DFT results

r2SCAN gives Pt3Y2P in Fmmm a hull distance of 69 meV atom⁻¹, a cohesive energy of 6.08 eV/atom, a D(E_F) of 0.29 per eV per atom, an unenhanced Sommerfeld coefficient γ of 4.02 mJ/(mol K²), a ρ of 11.08 g cm⁻³ and a spin-orbit-corrected formation energy per atom of -1.276 eV/atom.
r2SCAN predicts that La3CaGe2 in Pmc21 has a hull distance of 78 meV atom⁻¹, a cohesive energy of 4.29 eV/atom, a D(E_F) of 0.46 per eV per atom, an unenhanced Sommerfeld coefficient γ of 6.48 mJ/(mol K²) and a ρ of 5.55 g cm⁻³.
r2SCAN predicts that Pt3NbCa2Si4 in P-4m2 has a hull distance of 68 meV atom⁻¹, a cohesive energy of 5.52 eV/atom, a D(E_F) of 0.40 per eV per atom, an unenhanced Sommerfeld coefficient γ of 9.4 mJ/(mol K²), a ρ of 8.05 g cm⁻³ and a spin-orbit-corrected formation energy per atom of -0.886 eV/atom.
r²SCAN+rVV10 gives Sc4Bi2AsTe in P2/m a hull distance of 65 meV atom⁻¹, a cohesive energy of 4.59 eV/atom, a D(E_F) of 0.33 per eV per atom, an unenhanced Sommerfeld coefficient γ of 6.16 mJ/(mol K²), a ρ of 6.75 g cm⁻³ and a spin-orbit-corrected formation energy per atom of -1.141 eV/atom.
r2SCAN gives Co2Y3Ge4 in C2/m a hull distance of 84 meV atom⁻¹, a cohesive energy of 4.81 eV/atom, a D(E_F) of 0.36 per eV per atom, an unenhanced Sommerfeld coefficient γ of 7.65 mJ/(mol K²) and a ρ of 6.37 g cm⁻³.
r2SCAN predicts that Ag2Zn3Al in C2/c has a hull distance of 47 meV atom⁻¹, a cohesive energy of 2.29 eV/atom, a D(E_F) of 0.25 per eV per atom, an unenhanced Sommerfeld coefficient γ of 3.54 mJ/(mol K²) and a ρ of 7.87 g cm⁻³.
r2SCAN predicts that Ir2Sc3 in P-3m1 has a hull distance of 31 meV atom⁻¹, a cohesive energy of 6.20 eV/atom, a D(E_F) of 0.68 per eV per atom, an unenhanced Sommerfeld coefficient γ of 8.05 mJ/(mol K²), a ρ of 8.85 g cm⁻³ and a spin-orbit-corrected formation energy per atom of -0.920 eV/atom.
r2SCAN gives Al2Pt9V in P4/mmm a hull distance of 0.0 meV atom⁻¹, a cohesive energy of 5.92 eV/atom, a D(E_F) of 0.62 per eV per atom, an unenhanced Sommerfeld coefficient γ of 17.6 mJ/(mol K²), a ρ of 17.48 g cm⁻³ and a spin-orbit-corrected formation energy per atom of -0.651 eV/atom.
r2SCAN predicts that SrCa4Pt2 in P21/m has a hull distance of 64 meV atom⁻¹, a cohesive energy of 3.73 eV/atom, a D(E_F) of 0.42 per eV per atom, an unenhanced Sommerfeld coefficient γ of 6.93 mJ/(mol K²), a ρ of 5.01 g cm⁻³ and a spin-orbit-corrected formation energy per atom of -0.629 eV/atom.
When Cu8K3S6 (C2/m) is measured, the density is 4.24 g/cm³ (monoclinic, X-ray density). r2SCAN predicts that Cu8K3S6 in C2/m has a hull distance of 16 meV atom⁻¹, a cohesive energy of 3.64 eV/atom, a D(E_F) of 0.34 per eV per atom, an unenhanced Sommerfeld coefficient γ of 13.6 mJ/(mol K²) and a ρ of 4.36 g cm⁻³.
r2SCAN predicts that Zn2PdNb in P4/mmm has a hull distance of 84 meV atom⁻¹, a cohesive energy of 3.68 eV/atom, a D(E_F) of 0.39 per eV per atom, an unenhanced Sommerfeld coefficient γ of 3.68 mJ/(mol K²) and a ρ of 9.18 g cm⁻³.
r2SCAN predicts that IrLaCa2O6 in P21/c has a hull distance of 91 meV atom⁻¹, a cohesive energy of 5.73 eV/atom, a D(E_F) of 0.06 per eV per atom, an unenhanced Sommerfeld coefficient γ of 1.5 mJ/(mol K²), a ρ of 6.15 g cm⁻³ and a spin-orbit-corrected formation energy per atom of -2.520 eV/atom.
r2SCAN gives CuV12Ge3 in Pmmm a hull distance of 24 meV atom⁻¹, a cohesive energy of 4.74 eV/atom, a D(E_F) of 1.04 per eV per atom, an unenhanced Sommerfeld coefficient γ of 39.4 mJ/(mol K²) and a ρ of 6.96 g cm⁻³.
r2SCAN predicts that Al6GaZn8 in P-3 has a hull distance of 120 meV atom⁻¹, a cohesive energy of 2.29 eV/atom, a D(E_F) of 0.33 per eV per atom, an unenhanced Sommerfeld coefficient γ of 11.6 mJ/(mol K²) and a ρ of 5.19 g cm⁻³.
r2SCAN predicts that TaNb2Au in Cmmm has a hull distance of 17 meV atom⁻¹, a cohesive energy of 6.18 eV/atom, a D(E_F) of 0.66 per eV per atom, an unenhanced Sommerfeld coefficient γ of 6.24 mJ/(mol K²), a ρ of 13.21 g cm⁻³ and a spin-orbit-corrected formation energy per atom of -0.135 eV/atom.
r2SCAN gives RuBi2CaO8 in P2/m a hull distance of 94 meV atom⁻¹, a cohesive energy of 4.35 eV/atom, a D(E_F) of 0.03 per eV per atom, an unenhanced Sommerfeld coefficient γ of 0.8 mJ/(mol K²), a ρ of 7.09 g cm⁻³ and a spin-orbit-corrected formation energy per atom of -1.297 eV/atom.